NpPd5Al2 (I4/mmm) was studied in r2SCAN+SOC (remark: not the ground state), where its near-Fermi-level density of states (DOS, window half-width ≈ 0.4 eV) equals 0.435 states/eV per atom, its highest spin magnetic moment among all atomic sites equals 3.404 Bohr magnetons and its largest orbital moment magnitude on any atom equals 1.998 Bohr magnetons. A Hf-on-Sc substitution (site 2 of 4) in Sc$_9$ZrIn$_2$ (P4/mmm, tetragonal) (doped with 11.1% hafnium) was studied in PBEsol, where its near-Fermi-level density of states (DOS, window half-width ≈ 0.4 eV) equals 1.273 states/eV per atom.